DFT results

| formula | space group | method | electronic heat capacity coefficient γ [mJ/(mol K²)] |
|---|---|---|---|
| SmFeGe | P4/nmm | PBEsol+DMFT | 9.549 |